Calculated properties

Crystal; Space group; System; Functional; Enthalpy of solution at saturation [eV]; Change in volume on solute incorporation [Å³ per solute atom]
Ta2N; P-31m; dilute B solute on N's site; DFT-r2SCAN; 0.09; 3.3